cubic Ag3Fe (space group Pm-3m) by DFT (PBEsol) (remark: not the ground state) -> cell volume (Z = 1) 62.92 Å³, volume per atom 15.73 Å³
tetragonal Ge3Pb2Sn (space group I-4m2) by PET-OMat-S (machine-learned potential) -> cell volume 387.5 Å³, number of formula units Z 2, volume per atom 32.29 Å³
orthorhombic GaGd6Pt2 (space group Immm) by PBE+U -> unit cell volume (36 atoms) 975.6 Å³
monoclinic AsMgS3 (space group C2/m) by r²SCAN+rVV10 -> conventional cell volume (20 atoms) 436.0 Å³
β-HgS (space group F-43m) by Stillinger-Weber (force field) -> unit cell volume (8 atoms) 201.0 Å³
orthorhombic N2OScTa (space group Ima2) by MACE-MPA-0 (machine-learned potential) (remark: doubtful) -> conventional cell volume 237.6 Å³, number of formula units Z 4
cubic S2Zn (space group Pa-3) by DFT (PBE) -> unit cell volume 215.7 Å³, number of atoms in the cell 12
triclinic AgAu2InSr2 (space group P1) by AM05 -> unit cell volume 149.7 Å³, number of formula units Z 1